Simulation summary

Q: What does PBEsol give for CoTa2O6 in P4_2/mnm, tetragonal?
A: The volume of the conventional unit cell (Z = 2) is 203.4 Å³.

Q: What does r2SCAN give for MnPd4Ag in P-1?
A: The volume of the conventional unit cell is 91.67 Å³ and the number of formula units Z is 1.

Q: What does r2SCAN give for CaLaAg in I4mm, tetragonal?
A: The volume of the conventional unit cell is 189.6 Å³ and the number of formula units Z is 2.

Q: What does PET-OMat-S (machine-learned potential) give for Ba3ReH7 in P6_3/mmc, hexagonal?
A: The volume of the conventional unit cell is 409.1 Å³ and the number of atoms in the cell is 22.

Q: What does HSE06 give for CoMn in P4/mmm, tetragonal (remark: doubtful)?
A: The volume of the conventional unit cell is 27.65 Å³ and the number of formula units Z is 1.

Q: What does PBEsol give for γ-Ni31Si12?
A: The volume of the conventional unit cell is 456.2 Å³ and the number of formula units Z is 1.

Task: estimate the PBE result for UHfTa2C4 in R-3m, rhombohedral.
Answer: volume of the conventional unit cell (hexagonal axes, Z = 3) 295.2 Å³ and volume per atom 12.30 Å³

Q: What does HSE06 give for Pb3CdSn2Te6 in Amm2, orthorhombic?
A: The volume of the conventional unit cell (Z = 2) is 788.0 Å³.

Q: What does r2SCAN+rVV10 give for Sr3GeS4 in Pmn2_1, orthorhombic?
A: The volume of the conventional unit cell is 421.4 Å³ and the number of formula units Z is 2.

Q: What does r2SCAN give for Ca3Pd3Al in Cmcm, orthorhombic?
A: The volume of the conventional unit cell is 625.0 Å³, the number of atoms in the cell is 28 and the volume per atom is 22.32 Å³.

Task: estimate the r2SCAN+rVV10 result for RbTl2BSe3 in P2_1, monoclinic.
Answer: volume of the conventional unit cell 399.1 Å³ and number of atoms in the cell 14

Q: What does r2SCAN give for Sr3Cd2Zn4Ga4Ge2 in I4/mmm, tetragonal?
A: The volume of the conventional unit cell (30 atoms) is 634.2 Å³.

Q: What does r2SCAN give for VN in P-62m, hexagonal?
A: The volume of the conventional unit cell is 55.14 Å³, the number of formula units Z is 3 and the volume per atom is 9.189 Å³.

Q: What does PBEsol give for CaSb2S3O in Cm, monoclinic?
A: The volume of the conventional unit cell is 336.5 Å³, the number of formula units Z is 2 and the volume per atom is 24.03 Å³.

Q: What does PBEsol give for CuAl2O4 spinel?
A: The volume of the conventional unit cell is 528.2 Å³ and the number of atoms in the cell is 56.

Task: estimate the SCAN result for Na3(CN2)(N3) in Pm-3m, cubic.
Answer: volume of the conventional unit cell 361.5 Å³ and number of formula units Z 3

Task: estimate the r2SCAN result for TiCoCu2 in P4/mmm, tetragonal.
Answer: volume of the conventional unit cell (4 atoms) 48.35 Å³

Task: estimate the PET-OMAD-S (machine-learned potential) result for Ba2La2Te3S in Cm, monoclinic.
Answer: volume of the conventional unit cell 544.6 Å³ and number of formula units Z 2

Q: What does LAK give for CdZr2Mo in P4/mmm, tetragonal?
A: The volume of the conventional unit cell is 86.21 Å³ and the number of atoms in the cell is 4.

Task: estimate the r2SCAN+rVV10 result for Y2HfS5 in Pnma, orthorhombic.
Answer: volume of the conventional unit cell 641.0 Å³ and number of formula units Z 4

Q: What does PET-OMat-S (machine-learned potential) give for AuPbSb in F-43m, cubic?
A: The volume of the conventional unit cell (Z = 4) is 336.5 Å³.

Task: estimate the r2SCAN result for CoNi2Zn in P4/mmm, tetragonal.
Answer: volume of the conventional unit cell 44.52 Å³ and number of formula units Z 1

Task: estimate the r2SCAN result for Ca4NiSe5 in R-3m, rhombohedral.
Answer: volume of the conventional unit cell (hexagonal axes, Z = 3) 721.3 Å³

Task: estimate the r2SCAN result for Sc2MgGa2 in P4/mbm, tetragonal.
Answer: volume of the conventional unit cell 198.9 Å³ and number of formula units Z 2